First-principles data

At the DFT (r2SCAN) level, La₂ON (R3̄m) shows a 300 K resistivity of 8-nm-wide square nanowires calculated with the r²SCAN functional of 36.4 micro-ohm cm.

According to vdW-DF-cx, TlSeO₂F (P2₁/m) has a total magnetic moment per atom of 0.0 μ_B/atom.

At the DFT (r2SCAN) level, InTlP₂Se₆ (P1̄) shows a total magnetic moment per atom of 0.0 μ_B/atom.

According to DFT (r2SCAN), ZnPdY (Pnma) has a formation enthalpy of -0.8 eV/atom.